Computed values

r²SCAN+D4 run on scheelite-type BiAsO4 finished: volume of the unit cell (24 atoms) = 301.2 Å³, volume per atom = 12.55 Å³
r2SCAN meta-GGA run on AgMnF3 [R3] finished: unit cell volume (hexagonal axes) = 1637 Å³, number of formula units Z = 24, volume per atom = 13.64 Å³
PET-OMat-S (machine-learned potential) run on Sr2MnCoO6 [No. 123] finished: unit-cell volume = 116.3 Å³, number of formula units Z = 1
r²SCAN+D3(BJ)-ATM+SOC run on SrMg2SnSi [No. 107] finished: unit cell volume (10 atoms) = 248.9 Å³
EAM (force field) run on Ti3TaCo12 [No. 166] finished: unit cell volume (hexagonal axes) = 603.6 Å³, number of atoms in the cell = 48
DFT (PBE) run on AcIr2P [No. 180] finished: volume of the unit cell (12 atoms) = 238.1 Å³
HSE06 hybrid DFT run on Rh3Ge2 [No. 164] finished: unit cell volume = 73.86 Å³, number of formula units Z = 1
r2SCAN meta-GGA run on Ag2ZnGeS2Se2 [Fmm2] finished: volume of the conventional unit cell = 738.7 Å³, number of atoms in the cell = 32, volume per atom = 23.08 Å³
AM05 run on TaIr [No. 123] finished: unit cell volume (Z = 1) = 31.08 Å³
r2SCAN meta-GGA run on ordered Ge0.1Si0.9 [No. 44] finished: cell volume V = 406.9 Å³, number of atoms in the cell = 20, volume per atom = 20.35 Å³
DFT (PBE) run on Ce3Al2Si4 [No. 38] finished: unit cell volume (18 atoms) = 376.7 Å³
DFT (PBE) run on RuSbS [No. 14] finished: volume of the conventional unit cell = 225.4 Å³, number of formula units Z = 4
r2SCAN meta-GGA run on MgSc2Au4In [R-3m] finished: conventional cell volume (hexagonal axes) = 450.3 Å³, number of atoms in the cell = 24, volume per atom = 18.76 Å³
r²SCAN+U run on Bi2Cu(SeO3)4 [No. 14] finished: conventional cell volume = 591.3 Å³, number of formula units Z = 2
SevenNet-l3i5 (machine-learned potential) run on Sr3GeS [No. 156] finished: unit-cell volume (5 atoms) = 172.1 Å³
r²SCAN+D3(BJ) run on CdMg3S3Se [No. 25] finished: conventional cell volume = 190.6 Å³, number of atoms in the cell = 8